Sc2InAlN4 (P3m1), at 12 GPa by PBEsol → softest optical mode frequency at q = 0 (negative if unstable) 136.0 1/cm, directionally averaged lattice thermal conductivity κL at 300 K 27.67 W m-1 K-1, lattice thermal conductivity perpendicular to the c axis at 300 K 25.27 W m-1 K-1, κL along the c axis at 300 K 32.46 W m-1 K-1, directionally averaged lattice thermal conductivity at 300 K without isotope scattering 27.70 W m-1 K-1
CaAg2GeS4 (I222), +1.5% uniaxial strain along [100], other dimensions held by PBEsol → softest optical mode frequency at q = 0 (negative if unstable) 49.84 1/cm
NbSi3C4 (R3m) by PET-OMAD-S (machine-learned potential) → softest optical mode frequency at q = 0 (negative if unstable) 82.27 1/cm
Si3CGe2 (I-4m2) by LDA → softest optical mode frequency at q = 0 (negative if unstable) 93.03 1/cm